| compound | space group | case | method | remark | result |
|---|---|---|---|---|---|
| TiRhCuZn | F-43m | - | r²SCAN | - | shortest Rh–Zn distance 2.61 angstrom; shortest Ti–Cu distance 2.61 angstrom |
| rutile GeO2 | - | temperature: 300, bands: hse06, carriers: electrons, doping: 19 | perturbation theory (r²SCAN) | - | high-frequency dielectric constant ε∞ used in the AMSET calculation 4.0 |
| Ag5Cd4 | I4/mmm | - | PET-OMAD-S (machine-learned potential) | - | average volume per atom 18.0 A^3/atom |
| Ba6PuO8 | Fm-3m | - | r²SCAN | - | magnetic moment per atom 0.00 μB/atom |
| Rb6MoP4 | P6_3mc | - | r²SCAN+rVV10 | - | ΔE_hull 0.0 meV atom⁻¹; E_coh 2.81 eV atom⁻¹; theoretical density 3.19 g/cc |
| C23H24Cl2CoN5O2P | P1 | - | r²SCAN+rVV10 | - | ΔE_hull 217 meV atom⁻¹; E_coh 4.90 eV atom⁻¹; theoretical density 1.59 g/cc |
| GdIn11Ge6Te35Se | P1 | - | r²SCAN+rVV10 | - | modulus of rigidity (G) 7 GPa; E-modulus 19 GPa |
| Li2Ag3OsO6 | C2/m | - | r²SCAN | - | hole band mass in a direction inclined at 8° to [001] 0.53 m_0; effective mass of holes at 8° to the bc-plane normal 7.3 m_0; effective mass of holes in the b direction 13 m_0 |
| Fe5Ga3 | Cmmm | - | r²SCAN | - | modulus of rigidity (G) 51 GPa; E-modulus 138 GPa |
| CuAuO(SeO3) | P-1 | - | r²SCAN+rVV10 | - | formation energy per atom -0.55 eV atom⁻¹ |
| ReSeS | C2/c | - | vdW-DF-cx | - | formation energy per atom -0.49 eV atom⁻¹ |
| H3OCl | R3m | - | HSE06+BSE | - | lowest direct exciton binding energy 0.937 eV; excitation energy of the lowest-lying bright excitonic state 5.917 eV; BSE refractive index at 589 nm 1.708 |
| Hf3C2As | P6_3/mmc | - | r²SCAN | - | ρλ along the worst axis 63.2 ×10⁻¹⁶ Ω m² |
| VPd2Pt9 | P4/mmm | - | r²SCAN | - | nearest-neighbour Pt–Pt distance 2.72 angstrom; shortest V–Pt distance 2.72 angstrom; shortest Pd–Pt distance 2.76 angstrom |
| NaTl3Cr2V2Cl12 | P1 | - | r²SCAN | the magnetic order is undecided | maximum local magnetic moment 3.37 μB; spontaneous magnetization 0.00 T; energy change from FM to the most stable non-FM ordering -81 meV per magnetic atom |
| BiSiSe3 | R-3 | - | r²SCAN + SOC | The undoped crystal's own electrons and holes change the coefficient by 10 μV/K or more up to 10¹⁸ per cm³ at 600 K and up to 10¹⁹ at 900 K, and the second set's often at heavier doping and lower temperature too. Those values hang on the gap, and on giving electrons and holes the same relaxation time. r2SCAN usually makes a gap too narrow. HSE06 gives these bands a gap of 0.72 eV | Seebeck tensor component Saa at 300 K without doping -616 μV/K; Seebeck tensor component Saa at 600 K without doping -310 μV/K; Seebeck tensor component Saa at 900 K without doping -171 μV/K; intrinsic Scc(300 K) 480 μV/K; intrinsic Scc(600 K) 390 μV/K; intrinsic Scc(900 K) 350 μV/K |